## CaI₂ (space group P-3m1)
GGA-PBE results
total magnetic moment per formula unit: 0.00 μB

## SiSeS (space group P2₁/c)
r2SCAN+rVV10 results
total magnetic moment per formula unit: 0.00 μB

## YMnO₃ (space group P2₁/m)
r²SCAN results
total magnetic moment per formula unit: 0.00 μB

## Cs₂Co₂Se₂Cl (space group I4/mmm)
r2SCAN+rVV10 results
remark: the magnetic order is undecided
total magnetic moment per formula unit: 4.98 μB